Q: What does r²SCAN give for Cu<sub>3</sub>HfO<sub>4</sub> in C2/m?
A: The mass per unit volume is 6.90 g/cm³, the E<sub>compound</sub> − E<sub>competing</sub> phases is 100 meV atom⁻¹ and the cohesive energy is 5.39 eV/atom.

Task: estimate the r2SCAN+rVV10 result for hafnium lutetium silicon oxynitride glass (Lu/(Hf+Lu+Si) = 0.39, Si/(Hf+Lu+Si) = 0.11, N/(N+O) = 0.5) (remark: a learned potential made the glass).
Answer: mass density ρ<sub>m</sub> 9.176 g/cm³, E-modulus 139 GPa, ⟨CN_cation⟩ 5.59, avg. bond length 2.157 Å and formation energy per atom -2.63 eV/atom

Q: What does r2SCAN+rVV10 give for ErSiO in R-3m?
A: The mass per unit volume is 7.07 g/cm³ and the E<sub>compound</sub> − E<sub>competing</sub> phases is -6 meV atom⁻¹.

Q: What does r2SCAN+rVV10 give for silicon aluminum oxynitride glass (Al/(Si+Al) = 0.21, N/(N+O) = 0.78) (remark: a learned potential made the glass)?
A: The mass density ρ<sub>m</sub> is 2.978 g/cm³, the E-modulus is 216.319 GPa, the ⟨CN_cation⟩ is 3.980, the avg. bond length is 1.750 Å and the formation energy per atom is -1.497 eV/atom.

Task: estimate the r²SCAN result for Zn<sub>10</sub>PbSn in I4<sub>1</sub>/amd.
Answer: mass per unit volume 7.87 g/cm³, E<sub>compound</sub> − E<sub>competing</sub> phases 81 meV atom⁻¹, cohesive energy 1.64 eV/atom and density of states at the Fermi level 0.30 per eV per atom

Q: What does r²SCAN give for V<sub>2</sub>S<sub>3</sub> in P2<sub>1</sub>/m?
A: The mass per unit volume is 3.81 g/cm³, the E<sub>compound</sub> − E<sub>competing</sub> phases is 18 meV atom⁻¹ and the cohesive energy is 4.86 eV/atom.
In experiments on V2S3 (phase not stated), the density is 4.72 g/cm³ (294 K).

Task: estimate the r²SCAN result for Sr3Au2O4 in P21/c.
Answer: mass per unit volume 7.28 g/cm³, E<sub>compound</sub> − E<sub>competing</sub> phases 45 meV atom⁻¹ and cohesive energy 4.68 eV/atom

Q: What does r²SCAN give for AgCd<sub>2</sub>InS<sub>4</sub> in Pmn2<sub>1</sub>?
A: The mass per unit volume is 4.77 g/cm³, the E<sub>compound</sub> − E<sub>competing</sub> phases is 1 meV atom⁻¹ and the cohesive energy is 3.10 eV/atom.

Q: What does r²SCAN give for GaSH in P-6m2?
A: The mass per unit volume is 4.740 g/cm³, the mean nearest-neighbour distance is 2.198 Å, the lattice parameter a is 3.405 Å, the c is 3.585 Å and the average nearest-neighbor distance at the 3-coordinate Ga site is 1.966 Å.

Task: estimate the r²SCAN result for ZrTa7Co2Ni2 in Cmm2.
Answer: mass per unit volume 14.04 g/cm³, mean nearest-neighbour distance 2.558 Å, lattice parameter a 4.946 Å, unit cell dimension b 8.723 Å, c 8.737 Å and average distance between Ta and its 15 nearest neighbours 2.993 Å

Q: What does GGA-PBEsol give for W<sub>6</sub>RuC<sub>7</sub> in P-6m2?
A: The mass per unit volume is 14.98 g/cm³, the E<sub>compound</sub> − E<sub>competing</sub> phases is 100 meV atom⁻¹ and the density of states at the Fermi level is 0.25 per eV per atom.

Q: What does r2SCAN+U give for hexagonal perovskite BaNiO3?
A: The mass per unit volume is 6.13 g/cm³.

Q: What does r²SCAN give for RuNbO4 in I41md?
A: The mass per unit volume is 6.39 g/cm³, the E<sub>compound</sub> − E<sub>competing</sub> phases is 17 meV atom⁻¹, the cohesive energy is 6.11 eV/atom and the density of states at the Fermi level is 0.11 per eV per atom.

Q: What does r²SCAN give for D019 WIr3 in P63/mmc?
A: The mass per unit volume is 21.88 g/cm³, the E<sub>compound</sub> − E<sub>competing</sub> phases is -65 meV atom⁻¹, the cohesive energy is 7.69 eV/atom and the density of states at the Fermi level is 0.50 per eV per atom.

Task: estimate the r²SCAN result for Sc<sub>2</sub>HfN<sub>3</sub> in P-3m1.
Answer: mass per unit volume 7.51 g/cm³, E<sub>compound</sub> − E<sub>competing</sub> phases 42 meV atom⁻¹, cohesive energy 6.92 eV/atom and density of states at the Fermi level 0.16 per eV per atom

Q: What does r2SCAN+D3(BJ) give for C13H9BrN2O2Se in P21/c?
A: The mass per unit volume is 2.098 g/cm³, the mean nearest-neighbour distance is 1.232 Å, the lattice parameter a is 4.160 Å, the unit cell dimension b is 28.69 Å, the c is 10.26 Å and the cell angle beta (conventional cell) is 96.47 °.

Task: estimate the r2SCAN+U result for Mo<sub>3</sub>O<sub>5</sub> in C2/c.
Answer: mass per unit volume 6.49 g/cm³ and E<sub>compound</sub> − E<sub>competing</sub> phases 50 meV atom⁻¹

Q: What does r2SCAN+D4 give for ZnS in Pnma?
A: The mass per unit volume is 3.94 g/cm³.
In the lab, ZnS (phase not stated) shows a density of 4.079 g/cm³ (300 K).

Task: estimate the r²SCAN result for SrIrO<sub>3</sub> in R-3.
Answer: mass per unit volume 7.84 g/cm³, E<sub>compound</sub> − E<sub>competing</sub> phases 132 meV atom⁻¹, cohesive energy 5.20 eV/atom and density of states at the Fermi level 0.08 per eV per atom

Task: estimate the r2SCAN+rVV10 result for amorphous Si95Al5 oxynitride with 50% N (remark: a learned potential made the glass).
Answer: mass density ρ<sub>m</sub> 2.798 g/cm³, E-modulus 167.387 GPa, ⟨CN_cation⟩ 4.018, avg. bond length 1.702 Å and formation energy per atom -1.905 eV/atom

Q: What does r2SCAN+U+rVV10 give for CuMoO<sub>4</sub> in Imma?
A: The mass per unit volume is 4.83 g/cm³ and the E<sub>compound</sub> − E<sub>competing</sub> phases is 114 meV atom⁻¹.

Task: estimate the r²SCAN result for V<sub>8</sub>Tc in I4/mmm.
Answer: mass per unit volume 7.01 g/cm³, E<sub>compound</sub> − E<sub>competing</sub> phases 3 meV atom⁻¹, cohesive energy 4.99 eV/atom and density of states at the Fermi level 1.26 per eV per atom

Q: What does r²SCAN give for YPdSbO<sub>5</sub> in P2<sub>1</sub>/c (non-spin-polarized)?
A: The mass per unit volume is 6.65 g/cm³ and the cohesive energy is 5.14 eV/atom.

Q: What does r²SCAN give for Ni3ZnSi4As in C2/c?
A: The mass per unit volume is 5.81 g/cm³, the E<sub>compound</sub> − E<sub>competing</sub> phases is 94 meV atom⁻¹, the cohesive energy is 4.41 eV/atom and the density of states at the Fermi level is 0.24 per eV per atom.